Simulation summary

At the r2SCAN+rVV10 level, Li7Ba2Au (space group I4/mmm, no. 139) shows a conventional cell volume (Z = 4) of 1107 Å³ and a volume per atom of 27.67 Å³.

According to r²SCAN, Fe2P-type Pt2Ge (space group P-62m) has a volume of the unit cell of 139.3 Å³ and a number of atoms in the cell of 9.

At the r²SCAN level, Ti3SiC2 (space group P63/mmc, no. 194) shows a volume of the conventional unit cell (Z = 2) of 144.0 Å³.

At the HSE level, W2Al2S5O3 (space group Imm2, no. 44) shows a unit cell volume of 372.3 Å³, a number of formula units Z of 2 and a volume per atom of 15.51 Å³.

According to r²SCAN, InTa7O19 (space group P-6c2) has a cell volume V of 664.2 Å³ and a number of formula units Z of 2.

According to r2SCAN+rVV10, beta-BaZr(PO4)2 has a cell volume V (Z = 1) of 178.9 Å³.

According to r2SCAN+rVV10, Ba4Al6O12Te (space group I-43m, no. 217) has a volume of the unit cell (Z = 2) of 880.0 Å³.

At the LDA level, WReAl2Ge2 (space group P4mm, no. 99) shows a unit-cell volume of 85.26 Å³ and a number of formula units Z of 1.